Al3P2As, (100) film, about 8 Å thick ({110} on the underlying cubic axes), with Sb for the outermost As / DFT (PBE) / ionisation energy 5.41 eV
rhombohedral sodium bismuth disulfide (NaBiS2) [R-3m], (11-20) face, 8.1 Å film / DFT (PBE) / surface ionisation energy 4.84 eV
rhombohedral GaAlO3(0001) [R-3], 17.9 Å film / PBE+D3 / surface ionisation energy 6.62 eV
orthorhombic In2GaSb2As(0 1 0) [Imm2], 13.3 Å film / HSEsol / surface ionisation energy 4.80 eV
WMoS2Se2, 2D form, +1.5% biaxial strain in its plane / DFT (PBEsol) / ionisation energy 5.57 eV
AlN [Fm-3m], (110) surface, 17.2 Å film / DFT-LDA / surface ionisation energy 4.77 eV; vs experiment: AlN (P63mc): surface ionisation energy = 9.5 eV (air-exposed epitaxial film, unchanged after sputter and anneal, synchrotron ARUPS)
hexagonal indium(II) sulfide (InS) [P-6m2], 2D form, 2 layers / r2SCAN+D3(BJ) / surface ionisation energy 6.35 eV
Li2TaSbO6 [R-3], (11-20) surface, 10.3 Å film / HSE06@PBE / surface ionisation energy 8.43 eV
monoclinic BaCCl(0 0 1) [C2/m] / vdW-DF-cx / surface ionisation energy 6.23 eV
monoclinic Cs2Cd2O3(0 0 1) [P2_1/m] / r2SCAN+rVV10 / surface ionisation energy 2.89 eV
monoclinic magnesium metasilicate (MgSiO3) [C2/m], (1 0 0) face, 20.7 Å film / DFT (PBE) / surface ionisation energy 6.48 eV
Nb2AsP [Imm2], (010) surface, 3.4 Å film / DFT (PBE) / surface ionisation energy 4.86 eV
GaAlS3 [C2/m], (001) surface, 20.6 Å film / DFT (PBE) / surface ionisation energy 6.51 eV
trigonal ScGaN2(11-20) [P3m1], 8.5 Å film / DFT (PBE) / surface ionisation energy 4.34 eV
rhombohedral Al2SeS [R3m], 2D form, 2 layers / PBE+D3 (remark: doubtful) / surface ionisation energy 5.79 eV
trigonal InGaAlP3(11-20) [P3m1], 5.9 Å film / HSE06@PBE / surface ionisation energy 5.89 eV
ZrSiO4 [I41/amd], (110) surface, 7.0 Å film / DFT (PBE) / surface ionisation energy 7.73 eV
chalcopyrite CGSe(1 1 0) [I-42d], 3.9 Å film / DFT (PBE) / surface ionisation energy 5.50 eV
SnGeO4 [P21/c], (010) surface, 5.0 Å film / PBE0@PBE / surface ionisation energy 9.31 eV
tetragonal Sr2HfZrO6(1 0 0) [I4/m], 11.5 Å film / DFT (PBEsol) / surface ionisation energy 6.05 eV
trigonal PbMg2I6(0001) [P-3m1] / r2SCAN+rVV10 / surface ionisation energy 6.14 eV
orthorhombic SrSnWO5(0 0 1) [Pnma] / r2SCAN meta-GGA / surface ionisation energy 5.20 eV
rhombohedral zinc silicon nitride (ZnSiN2) [R-3m], (11-20) face, 5.7 Å film / revPBE+D3(BJ) / surface ionisation energy 5.04 eV
Cs2NiF6 [Fm-3m], (110) surface, 12.5 Å film / DFT (PBE) / surface ionisation energy 7.17 eV